Computed values

| crystal | symmetry | theory | m_e* [m_0] |
|---|---|---|---|
| Ba4SiGeO8 | Pm | DFT (r2SCAN) | 0.48 |